Simulation summary

1. YFeF6 (space group C2/m), sheet, 2 layers: HISS surface IP 11.60 eV
2. La1 Mo1 O4(100) surface (space group Cmcm), terminated by half a layer of La1 Mo1 O4 over La1 Mo1 O4, from the bulk band edges: r2SCAN+U surface IP 4.93 eV
3. RbSb2(PO4)(SO4)2 (space group P-1), (011) surface, ending in Rb over O, from the bulk band edges: DFT (r2SCAN) surface IP 6.02 eV
4. Rb3BP2 (space group C2/c), (001) surface, ending in Rb over P, from the bulk band edges: hybrid DFT (HSE06) surface IP 2.54 eV